r2SCAN predicts that Mg2Cu2Ga3 in C2/m has a width of hyperbolic range of 0.00 eV and a mean interband ε2 from 800 to 2500 nm of 42.

r2SCAN+rVV10 gives Au4Sn2Bi3 in C2/m a width of hyperbolic range of 0.00 eV and a mean interband ε2 from 800 to 2500 nm of 69.

r2SCAN gives Ba2Pd17 in R-3m a width of hyperbolic range of 0.00 eV and a mean interband ε2 from 800 to 2500 nm of 45.

r2SCAN gives Cu8AuAl2 in C2/m a width of hyperbolic range of 0.00 eV and a mean interband ε2 from 800 to 2500 nm of 37.

r2SCAN predicts that Y6PtSe2S3 in C2/m has a width of hyperbolic range of 0.00 eV and a mean interband ε2 from 800 to 2500 nm of 27.

r2SCAN+rVV10 predicts that La5P4O in I4 has a width of hyperbolic range of 0.00 eV and a mean interband ε2 from 800 to 2500 nm of 3.1.

r2SCAN gives Sr2MgAg4Al3 in P-4m2 a width of hyperbolic range of 0.00 eV and a mean interband ε2 from 800 to 2500 nm of 32.

r2SCAN gives Sr4Rh9Ga5 in R-3m a width of hyperbolic range of 0.00 eV and a mean interband ε2 from 800 to 2500 nm of 43.

r2SCAN predicts that Rh7Pt3 in C2/m has a width of hyperbolic range of 0.00 eV and a mean interband ε2 from 800 to 2500 nm of 58.

r2SCAN gives La2PdAl7 in P-4m2 a width of hyperbolic range of 0.00 eV and a mean interband ε2 from 800 to 2500 nm of 48.

r2SCAN gives ordered Ba0.8Ca0.2Zn in P4/mmm a width of hyperbolic range of 0.00 eV and a mean interband ε2 from 800 to 2500 nm of 26.

r2SCAN gives SmRh3 in P63/mmc a width of hyperbolic range of 0.00 eV and a mean interband ε2 from 800 to 2500 nm of 56.